{"compound": "Ba1 F4 Ge1", "space_group": "P4/nmm, tetragonal", "method": "r2SCAN+rVV10", "gap slope with pressure [meV/GPa]": -58.3, "calculated gap slope with log volume [eV]": 2.19, "calculated least direct gap slope with log volume [eV]": 2.19, "hydrostatic bulk modulus [GPa]": 37.5}
{"compound": "Co1 F1 S1", "space_group": "P2/m, monoclinic", "system": "(110) slab, terminated by F over S, from the bulk band edges", "method": "r²SCAN", "surface ionization energy [eV]": 5.61}